Simulation summary

Calculations on RhSn₂SrZn (space group P4/nmm) with DFT-PBEsol yield a volume of the conventional unit cell of 227.5 Å³ and a number of formula units Z of 2.

With DFT-r2SCAN, we obtain for Al₆LiMnRh₄ (space group P-3m1) a unit-cell volume (Z = 1) of 160.9 Å³.

With rev-vdW-DF2, we obtain for Re₃Se₂Te₄ (space group P-6m2) a unit-cell volume of 221.2 Å³, a number of atoms in the cell of 9 and a volume per atom of 24.58 Å³.

With rev-vdW-DF2, we obtain for As₄MgS₈ (space group P-1) a conventional cell volume of 293.7 Å³ and a number of atoms in the cell of 13.

With PET-OMat-S (machine-learned potential), we obtain for Cd₂PbS₃ (space group P6₃mc) a unit cell volume (12 atoms) of 350.2 Å³ and a volume per atom of 29.19 Å³.

Calculations on Ag₇Ga₇MnO₈S₈Zn (space group P1) with DFT-r2SCAN yield a conventional cell volume (32 atoms) of 566.7 Å³.

With vdW-DF-cx, we obtain for nitrogen (N) (space group Cmcm) a unit-cell volume (8 atoms) of 143.1 Å³.

Calculations on Li₂MgSiTe₄ (space group I-42m) with DFT-r2SCAN yield a conventional cell volume of 484.9 Å³ and a number of atoms in the cell of 16.